[r²SCAN+rVV10] tetragonal Hf3MnIr2 (space group P4/mmm, no. 123), (110) slab, film thickness 6.9 Å: average DOS within approximately ±0.2 eV of the Fermi level = 0.526 states/eV per atom, spin polarization near the Fermi level = -19.15 %, maximum spin magnetic moment on a single atom = 3.999 μB